First-principles data

* trigonal BaMg2P2 (0001) with an orthorhombic bismuth vanadate (010) overlayer: r2SCAN+rVV10 work of separation 1.09 J m-2, shortest nearest-neighbor distance across the interface 1.98 Å, dipole-induced potential shift at the interface 0.87 eV